According to r2SCAN, Sr2InF7 [P21/c] has an isochoric molar heat capacity at 50 K of 44 J/(mol K), an isochoric molar heat capacity at 100 K of 115 J/(mol K), an isochoric molar heat capacity at 200 K of 192 J/(mol K), an isochoric molar heat capacity at 298 K of 219 J/(mol K), an isochoric molar heat capacity at 600 K of 241 J/(mol K) and an isochoric molar heat capacity at 1000 K of 246 J/(mol K).
At the PBEsol+DMFT level, the tetragonal LaTa2Fe3(110) surface [P4/mmm, tetragonal] (4.3 Å slab) shows an electronic specific heat coefficient of 51.384 mJ/(mol K²).
At the r2SCAN+rVV10 level, glassy In18.6Ge9.5Si8.4O63.6 (remark: a learned potential made the glass) shows a vibrational entropy (300 K) of 2.35 k_B per atom and a phonon zero-point energy of 76.6 meV per atom.
According to r2SCAN+rVV10, YAu2Te3 [C2/m] has an E above hull of 95 meV per atom, an energy of cohesion of 3.89 eV/atom, a density of states at the Fermi energy of 0.40 per eV per atom, an unrenormalized Sommerfeld coefficient γ0 of 5.64 mJ/(mol K²), a ρ_calc of 8.39 g cm⁻³ and a formation energy E_f calculated with spin–orbit coupling (SOC) of -0.644 eV/atom.
At the PBEsol+DMFT level, Cu3PdNi4 [R-3m] shows an electronic specific heat coefficient of 72.264 mJ/(mol K²).
According to r2SCAN, rhombohedral BaNiPdZn [R3m, rhombohedral] has an E above hull of 71 meV per atom, an energy of cohesion of 3.42 eV/atom, a density of states at the Fermi energy of 0.52 per eV per atom, an unrenormalized Sommerfeld coefficient γ0 of 4.88 mJ/(mol K²) and a ρ_calc of 6.85 g cm⁻³.
According to r2SCAN, rhombohedral UAm6O12 [R-3, rhombohedral] has an E above hull of 0.0 meV per atom, an energy of cohesion of 6.17 eV/atom, a density of states at the Fermi energy of 0.49 per eV per atom, an unrenormalized Sommerfeld coefficient γ0 of 21.7 mJ/(mol K²), a ρ_calc of 10.9 g cm⁻³ and a formation energy E_f calculated with spin–orbit coupling (SOC) of -3.431 eV/atom.
At the r2SCAN level, orthorhombic ordered Sr0.5Ca0.5Zn2 [Imm2, orthorhombic] shows an E above hull of 8 meV per atom, an energy of cohesion of 1.90 eV/atom, a density of states at the Fermi energy of 0.50 per eV per atom, an unrenormalized Sommerfeld coefficient γ0 of 3.57 mJ/(mol K²) and a ρ_calc of 4.89 g cm⁻³.